Q: What does DFT-r2SCAN give for MnPt6Cu [P4/mmm]?
A: The Mn 3d PDOS per atom integrated over occupied states is 5.5, the normalized first moment of the occupied Mn 3d projected density of states about EF is -2.98 eV, the Pt 5d PDOS per atom integrated over occupied states is 9.0, the normalized first moment of the occupied Pt 5d projected density of states about EF is -3.49 eV, the Cu 3d PDOS per atom integrated over occupied states is 9.7 and the normalized first moment of the occupied Cu 3d projected density of states about EF is -2.32 eV.

Q: What does DFT-r2SCAN give for CrZn2N3 [Cmc21]?
A: The resistivity–mean free path product along the worst axis is 231 ×10⁻¹⁶ Ω m² and the degree of spin polarization of the current is 100 %.

Q: What does DFT-r2SCAN give for a SnCdEu(0001) slab [P63mc] (top layer Cd, then Sn)?
A: The work function Φ is 4.16 eV.

Q: What does DFT-r2SCAN give for Hf3VRu4 [P4/mmm] (remark: metallic, and in good metals electrons carry most of the heat)?
A: The Pugh's ratio B/G is 2.08, the longitudinal wave velocity is 5.25 km/s, the sound velocity vT (shear mode) is 2.84 km/s, the vm is 3.17 km/s, the Debye temp. is 374 K and the theoretical minimum κL is 0.96 W m-1 K-1.

Q: What does r²SCAN+U give for Sr2MnMoO6 [C2/c]?
A: The TCW is -95 K.

Q: What does rVV10 give for MgIr3 [Cmmm]?
A: The minimum optical phonon frequency ω_min at the Γ point (imaginary modes negative) is 55.32 1/cm.

Q: What does DFT-r2SCAN give for NiW2B2 [Immm]?
A: The elastic stiffness constant C11 is 570 GPa, the elastic stiffness constant C12 is 237 GPa, the elastic stiffness constant C13 is 262 GPa, the elastic stiffness constant C22 is 608 GPa, the elastic stiffness constant C23 is 176 GPa and the elastic stiffness constant C33 is 599 GPa.

Q: What does DFT-r2SCAN give for ZrSi2-type hafnium disilicide?
A: The superconducting transition temperature for μ* = 0.10 is 0.00 K and the superconducting transition temperature for μ* = 0.16 is 0.00 K.